First-principles data

| formula | symmetry | system | method | remark | result | experiment |
|---|---|---|---|---|---|---|
| dhcp lanthanum | P63/mmc | - | GGA-PBEsol | doubtful | mean coefficient of linear thermal expansion at T = 300 K 3.425 10⁻⁶/K; basal-plane linear expansion coefficient α_⊥ at 300 K -4.134 10⁻⁶/K | linear thermal expansion coefficient 5.2 10⁻⁶/K (double hcp, polycrystal, 293 K), linear thermal expansion coefficient 1 10⁻⁶/K (in the basal plane, 293 K) |
| rock-salt zirconium carbide | Fm-3m | under an applied pressure of 6 GPa | PET-OMAD-S (machine-learned potential) | - | mean coefficient of linear thermal expansion at T = 300 K 5.350 10⁻⁶/K; Gruneisen gamma at 300 K 1.483 | ZrC (Fm-3m) at ambient pressure: linear thermal expansion coefficient 6.82 10⁻⁶/K |